kesterite Ag2ZnGeS4 (space group I-4) / HSE06 with independent particles / independent-particle optical dielectric constant from the HSE06 band structure 5.71 / α$_{HSE06}$(248 nm) 45.16 per μm